Calculated properties

| formula | symmetry | system | method | binding energy E<sub>B</sub> (E<sub>VBM</sub> = 0) [eV] |
|---|---|---|---|---|
| Ga<sub>8</sub>As<sub>7</sub>P | #216 | P 2p3/2 core electrons | hybrid DFT (HSE06) | 128.36 |
| Cu<sub>3</sub>B<sub>7</sub>O<sub>13</sub>Cl | #219 | Cu 2p3/2 core electrons | hybrid DFT (HSE06) | 929.32 |